Calculated properties

Compound  Symmetry  Case  experimental value  Theory  Remark  Result
Cu2CdSiTeSe3  Cm  copper diffusing interstitially, ion charge: 1, path: the easiest that leads in all three directions  -  r2SCAN on a learned potential's paths  -  migration barrier Em for 3D percolation 0.32 eV
ScNi6Ge6  Immm  -  -  DFT (r2SCAN)  -  Sc 3d PDOS at EF (states/eV/Sc atom) 0.51; Ni 3d PDOS at EF (states/eV/Ni atom) 0.36; Ge 4s PDOS at EF (states/eV/Ge atom) 0.020; Ge 4p PDOS at EF (states/eV/Ge atom) 0.15
MgHg3Se4  P-43m  mercury on the magnesium site (HgMg), in the growth that favours it most  -  r2SCAN+rVV10 with HSE06 band edges  -  energy of defect formation with the Fermi level at the gap centre -0.07 eV
GdPtSn  P-62m  119Sn Mössbauer spectrum  -  DFT (r2SCAN)  -  δIS (Sn, rel. to CaSnO3 or SnO2) 1.67 mm/s; quadrupole splitting ΔEQ of Sn -0.66 mm/s; Vzz(Sn) 7.69 ×10²¹ V/m²; electric field gradient asymmetry η at the tin nucleus 0.48
Na2Np2HfS6  C2/m  -  -  hybrid DFT (HSE06)  -  calculated E_gap 1.30 eV
Y2MgNi  P4/mmm  -  -  DFT (r2SCAN)  -  Vzz(Y) 1.72 ×10²¹ V/m²; electric field gradient asymmetry η at the yttrium nucleus 0.00; Vzz(Mg) -0.18 ×10²¹ V/m²; electric field gradient asymmetry η at the magnesium nucleus 0.00; unsigned quadrupole coupling constant (QCC) of Mg 0.885 MHz; maximum magnesium nuclear quadrupole resonance (NQR) frequency 0.266 MHz
ZnBe3Te4  P-43m  -  -  DFT (r2SCAN)  signs depend on the cell's orientation  electro-optic coefficient r41 -0.75 pm/V
AuSbAs2  R3m  -  -  DFT (r2SCAN)  -  spectral width of the indefinite-permittivity range 0.00 eV; mean interband ε″ (800–2500 nm) 77
C14H13NO  Pc  -  -  r2SCAN+rVV10  -  average atomic basin volume of carbon from Bader analysis 10.6 Å³; average atomic basin volume of hydrogen from Bader analysis 5.6 Å³; average atomic basin volume of oxygen from Bader analysis 16.6 Å³; average atomic basin volume of nitrogen from Bader analysis 15.3 Å³
PtAu5  Cmmm  -  -  DFT (r2SCAN)  -  a-axis lattice constant 4.174 Å; length of lattice vector b 12.08 Å; c 4.074 Å; crystallographic density Dx 19.08 g/cm^3; average nearest-neighbour interatomic distance 2.851 Å; distance from gold to the closest atom in its first coordination shell 2.845 Å
ZrGeSe3S  Cmc2_1  -  -  DFT (r2SCAN)  -  r2SCAN gap without SOC 0.90 eV
BaPbCr2O5  Pca2_1  -  -  r2SCAN+U  -  crystallographic density Dx 6.43 g/cm^3; energy above the lowest-energy combination of other phases 34 meV atom⁻¹
BaPt2Zn9  I41/amd  -  -  DFT (r2SCAN)  -  interband imaginary permittivity ε″ at 3 eV 12; interband imaginary permittivity ε″ at 5 eV 5.2
Sr8Mn15CdSb16  Cm  -  -  hybrid DFT (HSE06)  -  calculated E_gap 0.83 eV
Hf4SnTe5  C2/m  -  -  r2SCAN+rVV10  -  DOS at the Fermi level (SOC included) 0.39 per eV per atom
La2Pt3Zn4In  P-4m2  neutral indium on the lanthanum site (InLa), 30-atom cell, from the pure elements  -  DFT (r2SCAN)  -  formation energy E_f 2.44 eV
amorphous Ga0.9Dy0.1O1.5/SiGe3  -  -  -  dielectric-dependent PBE0  a learned potential made the glass; this method failed its lab check; 4f levels left out  calculated band gap of the dielectric 4.887 eV
LaIrPdSn2  P4/nmm  -  -  DFT (r2SCAN)  -  5d orbital population per La atom (occupied states) 2.0; La 5d-band center vs. EF (occupied states) -2.46 eV; 4f orbital population per La atom (occupied states) 0.2; La 4f-band center vs. EF (occupied states) -1.83 eV; 5d orbital population per Ir atom (occupied states) 8.1; Ir 5d-band center vs. EF (occupied states) -2.72 eV
Ca4AcO(BO3)3  Cm  -  -  DFT (r2SCAN)  -  electron DOS mass mde 0.58 m0; effective density of states in the conduction band at room temperature 1.1e+19 cm^-3; energy offset of the second conduction band from the first 0.63 eV; effective mass of a hole (m*h) 2.2 m0; DOS effective mass m*_DOS (holes) 2.3 m0; effective valence band density of states (300 K) 8.6e+19 cm^-3
CBr4  I-42m  at 3 GPa  CBr4 (C2/c) at ambient pressure: density 3.42 g/cm³  HSE06+D3  -  a-axis lattice constant 5.314 Å; c 8.945 Å; crystallographic density Dx 4.360 g/cm^3; average nearest-neighbour interatomic distance 1.922 Å; distance from bromine to the closest atom in its first coordination shell 1.922 Å; longest Br–neighbour distance in the first coordination sphere 1.922 Å
Ca3Mg2Cu2As4  P-3m1  -  -  DFT (r2SCAN)  without LO-TO splitting  highest-frequency Γ mode without LO–TO splitting 306 cm^-1
MgCd3O4  P-43m  -  -  hybrid DFT (HSE06)  -  calculated minimum vertical gap between the valence and conduction bands 1.83 eV; calculated band gap in the presence of spin-orbit coupling 1.82 eV
Y2NiPtAl4  Amm2  -  -  DFT (r2SCAN)  -  formation enthalpy -0.87 eV atom⁻¹
CaAu2AlSi  I-4m2  -  -  DFT (r2SCAN)  -  modulus of rigidity (G) 27.8 GPa; modulus of elasticity 75.7 GPa; Poisson's ratio σ 0.36; crystallographic density Dx 8.26 g/cm^3; inverse volume compressibility 90.4 GPa; universal elastic anisotropy index 0.51